Simulation summary

Q: What does r2SCAN+U give for BaNiIrO6 [P312]?
A: The root-mean-square displacement of barium along the c axis at 298 K is 0.078 angstrom, the rms vibrational amplitude of barium in a direction perpendicular to c at 298 K is 0.105 angstrom, the root-mean-square displacement of nickel along the c axis at 298 K is 0.083 angstrom, the rms vibrational amplitude of nickel in a direction perpendicular to c at 298 K is 0.068 angstrom, the root-mean-square displacement of iridium along the c axis at 298 K is 0.082 angstrom and the rms vibrational amplitude of iridium in a direction perpendicular to c at 298 K is 0.066 angstrom.

Q: What does r2SCAN+rVV10 give for Mn2TaS6 [C2/m]?
A: The rms displacement u$_{rms}$ of S along [100] at T = 298 K is 0.108 angstrom, the root-mean-square displacement of sulfur atoms along b at 298 K is 0.098 angstrom and the root-mean-square displacement of sulfur along the c axis at 298 K is 0.125 angstrom.

Q: What does DFT-r2SCAN give for tetragonal RbLaMo$_{2}$O$_{8}$ [P4/nnc]?
A: The root-mean-square displacement of oxygen along the c axis at 298 K is 0.116 angstrom and the rms vibrational amplitude of oxygen in a direction perpendicular to c at 298 K is 0.115 angstrom.

Q: What does DFT-r2SCAN give for rhombohedral CaGa$_{2}$As$_{2}$ [R$\bar{3}$m]?
A: The root-mean-square displacement of calcium along the c axis at 298 K is 0.110 angstrom, the rms vibrational amplitude of calcium in a direction perpendicular to c at 298 K is 0.096 angstrom, the root-mean-square displacement of gallium along the c axis at 298 K is 0.091 angstrom, the rms vibrational amplitude of gallium in a direction perpendicular to c at 298 K is 0.095 angstrom, the root-mean-square displacement of arsenic along the c axis at 298 K is 0.092 angstrom and the rms vibrational amplitude of arsenic in a direction perpendicular to c at 298 K is 0.082 angstrom.